R-3c gallium oxide (0001) on top of 1L tungsten diselenide / r2SCAN+rVV10 (remark: this method missed its lab check) / total (electronic + ionic) dielectric constant of the film's bulk phase along the interface normal: 17.9 / clamped-ion bulk permittivity of the film material in the film thickness direction: 3.95
P41212 tellurium dioxide (101) on top of Fm-3m zirconium nitride (100) / r2SCAN+rVV10 (remark: this method missed its lab check) / total (electronic + ionic) dielectric constant of the film's bulk phase along the interface normal: 21.9 / clamped-ion bulk permittivity of the film material in the film thickness direction: 5.22
Fd-3m zinc gallate (100) on top of P-6m2 tungsten mononitride (10-12) / r2SCAN+rVV10 (remark: this method missed its lab check) / total (electronic + ionic) dielectric constant of the film's bulk phase along the interface normal: 10.5 / clamped-ion bulk permittivity of the film material in the film thickness direction: 3.87
Pmc21 ScAlN2 (110) on top of Fm-3m platinum (110) / r2SCAN+rVV10 (remark: this method missed its lab check) / total (electronic + ionic) dielectric constant of the film's bulk phase along the interface normal: 10.3 / clamped-ion bulk permittivity of the film material in the film thickness direction: 5.37
Fm-3m BaF2(110) on P4/mmm TiAl(001) / r2SCAN+rVV10 (remark: this method missed its lab check) / total (electronic + ionic) dielectric constant of the film's bulk phase along the interface normal: 7.33 / clamped-ion bulk permittivity of the film material in the film thickness direction: 2.30